Calculated properties

## Ta4MoC4 (space group I4/m)
r2SCAN results
colour parameter L*: 78
a* value: 0.00
b*: 3
CIELAB chroma C*: 3

## Al$_4$CoB$_2$O$_{10}$ (space group P2$_1$/c, no. 14), for T = 300 K
r²SCAN+U results
ω at 50% κ$_{ph}$ accumulation: 113 1/cm
ω at 90% κ$_{ph}$ accumulation: 281 1/cm

## MgB$_2$C$_2$ (space group Pnnm, no. 58), under +5.4% shear between [010] and [001]
PBEsol results
minimum optical phonon frequency ω$_{min}$ at the Γ point (imaginary modes negative): 144.2 1/cm
mean high-frequency relative permittivity: 8.799
directionally averaged long-wavelength refractive index: 2.966

## Cr (110) coating on Li$_2$O (111)
r²SCAN+rVV10 with HSE06 band edges results
n-type Schottky barrier: 5.08 eV

## MnPt3O8 (space group R-3m)
r²SCAN+rVV10 results
B/G ratio: 1.72
longitudinal wave speed c$_L$: 4.13 km/s
shear wave velocity: 2.36 km/s
average sound speed v$_{avg}$: 2.62 km/s
Debye temperature θ$_D$: 346 K
minimal lattice thermal conductivity (k$_{min}$): 0.97 W m-1 K-1

## Ni$_2$Pt (space group P$\bar{3}$m1, no. 164)
WC results
volume: 12.4 Å^3/atom

## KBC4O8 (space group Cmcm)
r2SCAN results
calculated direct band gap: 4.00 eV

## amorphous InGeAsTe (atomic ratio In:Ge:As:Te = 8:9:10:73)
r²SCAN+rVV10 results
remark: a learned potential made the glass
mass density ρ$_m$: 5.55 g/cc